Calculated properties

- AlBP2 (P-4m2): WC (remark: doubtful: the cell and its end members may not have kept one structure) energy of mixing ΔE_mix (reference states: BP and AlP, both in space group F-43m) 260.1 meV atom⁻¹